r2SCAN, harmonic predicts that cubic distrontium germanide (Sr2Ge) (space group Fm-3m) (element: Ge) has a ratio of upper to lower edge energy of the lowest-energy phonon gap with the r2SCAN meta-GGA (taken as 1 if gapless) of 1, a DFT-r2SCAN zero point energy of 19.1 meV/atom, a r2SCAN vibrational entropy at 298 K of 132.6 J/(mol K), a germanium phonon band centre ω_av (r2SCAN) of 115 cm-1, a mean force constant of Ge (r2SCAN) of 60 N/m and an RMS displacement of Ge along one axis at 0 K (r2SCAN) of 0.0472 angstrom. PBEsol+DMFT predicts that orthorhombic ScV2N2 (space group Immm) has a Sommerfeld coefficient of 7.100 mJ/(mol K²). r2SCAN+U predicts that trigonal Sr3Fe2PtO9 (space group P-3m1) has an E above hull of 24 meV/atom, a DOS at E_F of 0.36 per eV per atom, a band value of the electronic specific heat coefficient of 12.8 mJ/(mol K²), a theoretical density of 6.60 g/cc and a ΔH_f (incl. SOC) of -2.085 eV/atom. PBEsol+DMFT predicts that orthorhombic TiRhCoNi (space group Pmmm) has a Sommerfeld coefficient of 20.612 mJ/(mol K²).